hexagonal Au1 Cu1 P2 Sr2 (P-6m2, #187) by WC → near-Fermi-level density of states (DOS, window half-width ≈ 0.2 eV) 0.164 states/eV per atom
Al4BN4Sb (R3m) by rSCAN → near-Fermi-level density of states (DOS, window half-width ≈ 0.2 eV) 0.098 states/eV per atom
orthorhombic Co2 V1 Y2 (Immm, #71), on the lattice of Y2TaCo2 by BEEF-vdW → near-Fermi-level density of states (DOS, window half-width ≈ 0.2 eV) 1.256 states/eV per atom
tetragonal Au2 Ba1 Sr1 (P4/mmm, #123) by HSE → near-Fermi-level density of states (DOS, window half-width ≈ 0.2 eV) 0.560 states/eV per atom, Hill-averaged shear modulus GH 15.41 GPa, Young's modulus (Voigt–Reuss–Hill average) 40.24 GPa, single-crystal elastic constant C11 53.22 GPa, single-crystal elastic constant C12 25.20 GPa, single-crystal elastic constant C13 23.63 GPa
L12-ordered CrPt3, +1.5% biaxial strain in the (001) plane, other dimensions held by DFT-LDA → near-Fermi-level density of states (DOS, window half-width ≈ 0.2 eV) 1.222 states/eV per atom, spin polarization near EF 58.80 %, largest local magnetic moment (spin contribution) 2.714 μ_B, energy relative to the unstrained structure 12.62 meV atom⁻¹, mean biaxial stress (tension positive) 9.034 GPa [measured: unstrained CrPt3 (Pm-3m): ordered moment = 2.22 μB (for Cr, 300 K, ordered alloy)]
orthorhombic Pd1 Ta3 (Cmcm, #63) by GAM → near-Fermi-level density of states (DOS, window half-width ≈ 0.2 eV) 0.902 states/eV per atom
Mo2Si (I4/mcm) by DFT-LDA → near-Fermi-level density of states (DOS, window half-width ≈ 0.2 eV) 0.762 states/eV per atom
orthorhombic Nb5 Ta1 (Cmmm, #65) by DFT-LDA → near-Fermi-level density of states (DOS, window half-width ≈ 0.2 eV) 1.491 states/eV per atom
cubic O6 Pt1 Sr2 V1 (Fm-3m, #225) by EV93 (remark: doubtful) → near-Fermi-level density of states (DOS, window half-width ≈ 0.2 eV) 0.492 states/eV per atom
hexagonal Cu1 La2 P2 Pt1 (P-6m2, #187) by rMS-RPBEl → near-Fermi-level density of states (DOS, window half-width ≈ 0.2 eV) 0.715 states/eV per atom
trigonal Se2 Te4 Zr3 (P-3m1, #164) by rVV10 → near-Fermi-level density of states (DOS, window half-width ≈ 0.2 eV) 0.315 states/eV per atom, Hill-averaged shear modulus GH 19.97 GPa, Young's modulus (Voigt–Reuss–Hill average) 49.37 GPa, single-crystal elastic constant C11 78.78 GPa, single-crystal elastic constant C12 17.47 GPa, single-crystal elastic constant C13 14.09 GPa
hexagonal Co6 Ge1 Ni1 (P-6m2, #187) by HISS (remark: doubtful: the run may have ended in a false, metastable or unconverged electronic or spin state) → near-Fermi-level density of states (DOS, window half-width ≈ 0.2 eV) 0.280 states/eV per atom, spin polarization near EF -26.21 %, largest local magnetic moment (spin contribution) 1.950 μ_B
monoclinic P2 S1 Se3 Zr4 (Pm, #6), -2.25% uniaxial strain along [100] by r²SCAN (remark: doubtful) → near-Fermi-level density of states (DOS, window half-width ≈ 0.2 eV) 0.327 states/eV per atom
Ni3Sn-type Ni3In, -1.6% uniaxial strain along [1-100] by DFT-LDA → near-Fermi-level density of states (DOS, window half-width ≈ 0.2 eV) 1.143 states/eV per atom, spin polarization near EF -39.71 %, largest local magnetic moment (spin contribution) 0.173 μ_B
tetragonal Al1 Fe2 Ir2 Sn1 Ti2 (P-4m2, #115), -3% uniaxial strain along [110], other dimensions held by GGA-PBEsol → near-Fermi-level density of states (DOS, window half-width ≈ 0.2 eV) 0.355 states/eV per atom, spin polarization near EF 66.43 %, largest local magnetic moment (spin contribution) 0.567 μ_B, energy relative to the unstrained structure 13.92 meV atom⁻¹, uniaxial stress (+ tensile, − compressive) -11.47 GPa
orthorhombic Pt1 Ta1 (Pmma, #51) by optB88-vdW → near-Fermi-level density of states (DOS, window half-width ≈ 0.2 eV) 0.843 states/eV per atom, mean carrier speed at the Fermi energy 3.870 10⁵ m/s
monoclinic Fe1 O6 Ru1 Sb2 (Cm, #8), -4.5% uniaxial strain along [100], other dimensions held by r²SCAN → near-Fermi-level density of states (DOS, window half-width ≈ 0.2 eV) 0.273 states/eV per atom, spin polarization near EF -99.44 %, largest local magnetic moment (spin contribution) 4.050 μ_B, energy relative to the unstrained structure 13.45 meV atom⁻¹, uniaxial stress (+ tensile, − compressive) -7.086 GPa
orthorhombic Pd5 V1 (010) surface (Cmmm, #65), 5.7 Å film by GGA-PBEsol → near-Fermi-level density of states (DOS, window half-width ≈ 0.2 eV) 1.022 states/eV per atom, spin polarization near EF 27.88 %, largest local magnetic moment (spin contribution) 0.464 μ_B
tetragonal As1 Nb1 Ti1 (P4/nmm, #129) by GGA-PBEsol → near-Fermi-level density of states (DOS, window half-width ≈ 0.2 eV) 0.704 states/eV per atom, Hill-averaged shear modulus GH 78.63 GPa, Young's modulus (Voigt–Reuss–Hill average) 203.2 GPa, single-crystal elastic constant C11 263.4 GPa, single-crystal elastic constant C12 90.69 GPa, single-crystal elastic constant C13 118.8 GPa
orthorhombic MnTe2 (manganese ditelluride) (Cmce, #64) by r2SCAN+rVV10 → near-Fermi-level density of states (DOS, window half-width ≈ 0.2 eV) 0.428 states/eV per atom, spin polarization near EF 63.82 %, largest local magnetic moment (spin contribution) 3.664 μ_B [measured: MnTe2 (pyrite, Pa-3): ordered moment = 5 μB (for Mn)]
orthorhombic Co2 Fe1 Mn1 Ni4 (Pmm2, #25) by r²SCAN → near-Fermi-level density of states (DOS, window half-width ≈ 0.2 eV) 0.614 states/eV per atom, spin polarization near EF -54.29 %, largest local magnetic moment (spin contribution) 3.501 μ_B
O1 Sc6 Sn2, (0001)-cut slab, about 10 Å thick (on the ordered crystal's own axes), with Al for the outermost Sc by optB88-vdW → near-Fermi-level density of states (DOS, window half-width ≈ 0.2 eV) 0.764 states/eV per atom
Mn2B (I4/mcm), at 6 GPa by GGA-PBEsol → near-Fermi-level density of states (DOS, window half-width ≈ 0.2 eV) 0.792 states/eV per atom
cubic Ba2 Bi1 Dy1 O6 (Fm-3m, #225), at 6 GPa by GGA-PBEsol (remark: doubtful: the average over energy may be far from the value at the Fermi level itself, and can even change the other way) → near-Fermi-level density of states (DOS, window half-width ≈ 0.2 eV) 0.353 states/eV per atom